- AlLuCaO4 [Aem2]: r2SCAN meta-GGA conventional cell volume (Z = 4) 309.1 Å³
- cubic La2O3: DFT (PBEsol) conventional cell volume (80 atoms) 1433 Å³
- tetragonal LaOCl [P4/nmm]: HSE06 hybrid DFT conventional cell volume 117.5 Å³, number of formula units Z 2
- InAuO2 [P63/mmc]: PET-OMat-S (machine-learned potential) conventional cell volume (Z = 2) 123.2 Å³
- TaZnAl2 [I-4m2]: WC conventional cell volume (Z = 2) 122.9 Å³
- W4Se5Te3 [Cm]: rev-vdW-DF2 conventional cell volume 540.5 Å³, number of formula units Z 2, volume per atom 22.52 Å³
- MnNi2GeO6 [R3]: r²SCAN+U conventional cell volume (hexagonal axes, 30 atoms) 286.8 Å³
- Cd2Bi2Te5 [P-3m1]: rev-vdW-DF2 conventional cell volume (Z = 1) 303.9 Å³
- In4Sb3As [P-43m]: PET-OMAD-S (machine-learned potential) conventional cell volume 263.3 Å³, number of formula units Z 1
- Ni2TaZrGe4 [P4mm]: DFT (PBEsol) conventional cell volume 121.0 Å³, number of formula units Z 1
- KNbCl6 [F-43m]: optB88-vdW conventional cell volume 931.0 Å³, number of formula units Z 4
- ThAgYTe4 [P21/m]: r²SCAN+D4 conventional cell volume (Z = 2) 487.6 Å³, volume per atom 34.83 Å³